Computed values

According to r²SCAN+rVV10, potassium lead copper bromide (KPbCu2Br6) (P1) has a formation energy of -0.9 eV/atom. According to r²SCAN with HSE06 band edges, substitutional sodium on the barium site (NaBa) in barium germanide (Ba2Ge) (Pnma) (site 4c at 0.15 0.25 0.58, in the growth that favours it most) has a formation energy with Fermi level in mid gap of 0.27 eV. According to r²SCAN+SOC, Ca2AgAl7 intermetallic (P4mm) has a density of states within about 0.4 eV of the Fermi level of 0.231 states/eV per atom. According to r²SCAN+U+rVV10, bismuth iron chloride (BiFe2Cl8) (C2/m) has a nearest neighbours (Fe–Cl) of 2.17 Å and a nearest neighbours (Bi–Cl) of 2.72 Å. According to r2SCAN, Cr8AlCu2GdS16 (P-4m2) has a density of 4.02 g/cm³ and a cohesive energy of 4.34 eV/atom. At the LDA level, MnFe (R-3m) shows a magnetisation with spins free to turn of 0.00 T. According to r2SCAN, Ni2AuSn intermetallic (Pmmn) has a formation energy of -0.1 eV/atom. According to r²SCAN+rVV10, C6H4KNO3 (P21/c) has a hole density of states mass of 17 m_e, an effective density of valence states at 300 K of 1.8e+21 per cm³ and a distance to the next valence band of 0.00 eV. According to r2SCAN, platinum arsenide (PtAs2) (Pnnm) has a nearest neighbours (As–As) of 2.44 Å and a nearest neighbours (Pt–As) of 2.49 Å. At the r2SCAN level, titanium niobium arsenide (TiNbAs2) (P-3m1) shows an elastic constant (C11) of 185 GPa, an elastic constant (C12) of 82.7 GPa, an elastic constant (C13) of 123 GPa, an elastic constant (C33) of 221 GPa, an elastic constant (C44) of 144 GPa and an elastic constant (C14) of 6.8 GPa. According to r²SCAN+rVV10, C12H16N6O6 (P21/c) has an electron mass (at 2° from the normal to the bc plane) of 1.1 m_e, an electron mass (at 2° from c) of 9.5 m_e and an electron mass (along b) of 19 m_e. At the r²SCAN with HSE06 band edges level, the crystalline Ti3AlC4/a-ZrO2 interface, interfacial oxygen 4.5 nm⁻² (remark: a learned potential made the glass; doubtful) shows a hole barrier of 4.268 eV. According to r2SCAN, MgBa4Si2N6 (Fddd) (at 300 K) has a frequency below which heat is carried (50%) of 88 cm-1 and a frequency below which heat is carried (90%) of 367 cm-1. According to r2SCAN, TiCaTeO6 (P312) (at 300 K) has a frequency below which heat is carried in 100 nm grains (50%) of 90 cm-1 and a frequency below which heat is carried in 100 nm grains (90%) of 234 cm-1. According to HISS+SOC, BiBa4AsO8 (Cmmm) has a calculated smallest direct gap of 3.576 eV. According to r2SCAN, VCrKOS2 (Imma) has a formation energy of -1.6 eV/atom.